Simulation summary

* AcP5 in P21/m: r²SCAN energy above hull 0.0 meV/atom, cohesive energy 4.10 eV/atom, density 4.49 g/cm³, formation energy with spin-orbit coupling -0.688 eV/atom